Simulation summary

rhombohedral Zr$_2$IrRu$_3$ intermetallic (space group No. 166) by PET-OMat-S (machine-learned potential) => formation energy -0.44 eV/atom
rhombohedral cadmium tin chloride CdSnCl$_6$ (space group No. 148) by LDA => formation energy -1.14 eV/atom
orthorhombic Sc$_2$PdGa intermetallic (space group No. 51) by r2SCAN => states at the Fermi level 0.51 per eV per atom
monoclinic gallium vanadate (space group No. 12), (20$\bar{1}$) face, O termination above V and O by r2SCAN => surface energy 0.83 J/m2
anduoite (ruthenium diarsenide) by HSE06 => calculated least direct gap 1.55 eV
tetragonal LiTi$_2$CoIr$_2$Al$_2$ (space group No. 115) by r2SCAN => mean Bader charge (Li) 0.82 e, mean Bader charge (Ti) 1.45 e, mean Bader charge (Co) -0.53 e, mean Bader charge (Ir) -3.37 e, mean Bader charge (Al) 1.78 e
wilhelmkleinite (ZnFe$_2$(AsO$_4$)$_2$(OH)$_2$), (001) face, O termination above half a plane of Fe$_2$O$_2$ and AsO by r²SCAN+U => outer atoms move out from slab middle (O) -0.10 Å
orthorhombic thulium orthochromite by r²SCAN+U => shear modulus 110 GPa, Young's modulus 282 GPa, Poisson ratio 0.28, density 8.40 g/cm³, hydrostatic bulk modulus 214 GPa, universal anisotropy index 0.13
monoclinic silver gold chloride AgAuCl$_6$ (space group No. 12) by r²SCAN + spin-orbit coupling => r2SCAN gap with the coupling 0.82 eV
In3GaAlP5 (space group R3m), on the lattice of In3GaAlAs5 by r²SCAN+rVV10 => calculated smallest direct gap 0.670 eV
orthorhombic scandium germanide ScGe$_3$ (space group No. 63), (131) face, 2 Ge termination above Ge by r2SCAN => tensile surface stress averaged over directions 1.0 N/m
orthorhombic lead iron plutonium oxide Pb$_2$FePuO$_8$ (space group No. 65) by r²SCAN+U => energy above hull 86 meV/atom, density 8.72 g/cm³
monoclinic Fe$_5$Co$_7$Pt$_2$ intermetallic (space group No. 12), Co$_{Fe}^{0}$ defect (next to 8 Co), 28-atom host supercell by PBEsol (remark: doubtful: it relaxed to a cell whose proportions differ from the given one's by over 8%) => density of states within about 0.4 eV of the Fermi level 0.923 states/eV per atom, spin polarisation near the Fermi level -52.85 %, net spin moment of the cell 50.99 μB, largest spin moment on one atom 2.752 μB
cubic Ta$_2$OF$_4$ (space group No. 229) by r²SCAN, from the Fermi surface => mean plasma frequency 1.98 eV
tetragonal titanium tungsten germanide Ti$_2$WGe$_2$ (space group No. 127) by r2SCAN => field gradient Vzz (Ge) 6.55 ×10²¹ V/m², field gradient's asymmetry (Ge) 0.68, quadrupole coupling size (Ge) 31.0 MHz, highest NQR line (Ge) 4.97 MHz
tetragonal URuAl$_5$ intermetallic (space group No. 123) by HSEsol (remark: not the ground state) => density of states within about 0.2 eV of the Fermi level 0.435 states/eV per atom, spin polarisation near the Fermi level 17.91 %, largest spin moment on one atom 1.956 μB
InGaNSb (space group Pmn21) by SCAN+rVV10 => density of states within about 0.2 eV of the Fermi level 0.255 states/eV per atom
rhombohedral lithium gadolinium iron oxide LiGd$_2$FeO$_6$ (space group No. 148) by r²SCAN+U shifted to the HSE06 gap => refractive index at 589 nm (across c) 2.76, refractive index at 589 nm (along c) 2.77
rhombohedral PbSrPBr (space group No. 160) by vdW-DF-cx => mean electron effective mass 0.28 m_e
orthorhombic PtAl$_3$ intermetallic (space group No. 62) by r2SCAN => density 7.06 g/cm³, cohesive energy 4.82 eV/atom, states at Fermi level 0.241 per eV per atom
cubic TiPtCu$_4$ intermetallic (space group No. 216), [110]–[001] shear strain: +1.5% by r2SCAN => lowest optical phonon at the zone centre (negative if imaginary) 77.33 cm⁻¹
monoclinic MgZnGeSe$_2$S$_2$ (space group No. 5) by SevenNet-l3i5 (machine-learned potential) => volume 24.1 Å³/atom
Rb2Tl3InBr6 (space group C2/m) by r²SCAN+rVV10 shifted to the HSE06 gap => refractive index at long wavelengths 2.02, electronic permittivity 4.06, refractive index at 589 nm 2.12, birefringence at long wavelengths 0.004, birefringence at 589 nm 0.007, Abbe number 12
Ag(111)/polar orthorhombic hafnia-type HfO$_2$(110) stack by r²SCAN+rVV10 (remark: this method failed a lab check: a work of adhesion's change between two substrates) => work of separation 1.04 J/m², work of adhesion (at most twice the metal's surface energy) 1.04 J/m², contact angle 99 degrees